[r²SCAN] Al5Zr2Si in P2_1/m, no. 11: phonon-limited resistivity at 300 K along the best direction in r2SCAN, with any correction for spin-orbit coupling = 12.61 μΩ cm
[r²SCAN] Pd3Se4 in R-3m, no. 166: phonon-limited resistivity at 300 K along the best direction in r2SCAN, with any correction for spin-orbit coupling = 18.35 μΩ cm